crystal & symmetry & method & result & observed \\
\hline
monoclinic Ge(TeO3)2 & P21/c & r2SCAN shifted to the HSE06 gap & RI (long-wavelength limit) 1.92; high-frequency relative permittivity 3.67; n at 589 nm 1.96; long-wavelength birefringence 0.063; 589 nm birefringence 0.070; Abbe value 32 & - \\
orthorhombic CaCl2 (calcium dichloride) & Pbcn & r2SCAN+rVV10 shifted to the HSE06 gap & RI (long-wavelength limit) 1.67; high-frequency relative permittivity 2.79; n at 589 nm 1.69; long-wavelength birefringence 0.013; 589 nm birefringence 0.014; Abbe value 48 & CaCl2 (phase not stated): refractive index 1.52 (orthorhombic) \\
cubic RbBaHgBi intermetallic & F-43m & r2SCAN+rVV10 shifted to the HSE06 gap & RI (long-wavelength limit) 3.86; high-frequency relative permittivity 14.9; n at 589 nm 4.66; direct absorption edge (α = 1 μm⁻¹) 1.43 eV; theoretical excess of the optical onset over the energy gap 0.40 eV; direct absorption edge (α = 10 μm⁻¹) 1.43 eV & - \\
tetragonal BiCuOS (bismuth copper oxysulfide) & P4/nmm & r2SCAN shifted to the HSE06 gap & RI (long-wavelength limit) 3.08; high-frequency relative permittivity 9.47; n at 589 nm 3.51; long-wavelength birefringence 0.140; 589 nm birefringence 0.038; direct absorption edge (α = 1 μm⁻¹) 1.60 eV & - \\